We ran optB86b-vdW on Ge2SeS (P2_1/m) and found that its cell volume is 176.2 Å³ and its number of formula units Z is 2.
We ran r2SCAN+U on Li2CuTiO4 (C2/m) and found that its cell volume (Z = 2) is 156.2 Å³.
When Sn3SSe2Te3 (P3m1) is calculated with rev-vdW-DF2, the cell volume is 253.3 Å³, the number of formula units Z is 1 and the volume per atom is 28.14 Å³.
We ran r²SCAN on Zn2HfO4 (Pc) and found that its cell volume (Z = 8) is 640.6 Å³ and its volume per atom is 11.44 Å³.
We ran GGA-PBEsol on MgSeO4 (Pmn2_1) and found that its cell volume (12 atoms) is 142.1 Å³.
When Sr4Pd8BiSb3 (Fmm2) is calculated with PET-OMat-S (machine-learned potential), the cell volume is 1561 Å³, the number of formula units Z is 4 and the volume per atom is 24.40 Å³.
When IrAu2Zn5 (I4/mmm) is calculated with r²SCAN, the cell volume (Z = 2) is 234.4 Å³.
When CdHg2In3Sb3Se3 (Cm) is calculated with HSE, the cell volume (Z = 2) is 777.4 Å³.
We ran GGA-PBEsol on PtNi3GeSi3 (Pm) and found that its cell volume is 103.7 Å³ and its number of atoms in the cell is 8.
When YCo3NiSn (P2/m) is calculated with HSE, the cell volume (6 atoms) is 99.77 Å³.
When SrBaNH (R3m) is calculated with PBEsol+D3(BJ), the cell volume (hexagonal axes, 12 atoms) is 242.9 Å³ and the volume per atom is 20.24 Å³.
We ran MACE-MPA-0 (machine-learned potential) on In3Ag5O4 (Cmmm) (remark: doubtful: it relaxed to a cell whose proportions differ from the given one's by over 8%) and found that its cell volume is 420.5 Å³, its number of atoms in the cell is 24 and its volume per atom is 17.52 Å³.
When CaGe2As2 (R-3m) is calculated with r²SCAN, the cell volume (hexagonal axes) is 338.1 Å³ and the number of atoms in the cell is 15.
We ran r2SCAN+rVV10 on BeP2 (I4_1/amd) and found that its cell volume is 186.8 Å³ and its number of atoms in the cell is 12.
When La5YAu4Hg2 (I4mm) is calculated with HSE, the cell volume (24 atoms) is 656.7 Å³ and the volume per atom is 27.36 Å³.
We ran r²SCAN on MgAu2Al (P6_3/mmc) and found that its cell volume (8 atoms) is 142.9 Å³.
We ran GGA-PBEsol on Cs2ZnF5 (P4/mmm) and found that its cell volume is 167.2 Å³ and its number of atoms in the cell is 8.
When Hg3SSe2 (P3m1) is calculated with r²SCAN, the cell volume is 340.6 Å³, the number of atoms in the cell is 12 and the volume per atom is 28.38 Å³.
When LaRhGa6 (P4/mmm) is calculated with PET-OMAD-S (machine-learned potential), the cell volume (Z = 1) is 147.2 Å³ and the volume per atom is 18.40 Å³.
When NiS (F-43m) is calculated with r²SCAN, the cell volume is 125.2 Å³ and the number of atoms in the cell is 8.
We ran GGA-PBEsol on SrSe2 (C2/c) and found that its cell volume (Z = 4) is 335.6 Å³.
When Ca3Ag2In (P4/mmm) is calculated with rMS-RPBEl, the cell volume is 164.7 Å³, the number of formula units Z is 1 and the volume per atom is 27.45 Å³.
We ran r²SCAN on AuCu (Pm-3m) and found that its cell volume is 29.00 Å³, its number of formula units Z is 1 and its volume per atom is 14.50 Å³.
We ran r²SCAN on In4NSb3 (R3m) and found that its cell volume (hexagonal axes) is 720.6 Å³ and its number of atoms in the cell is 24.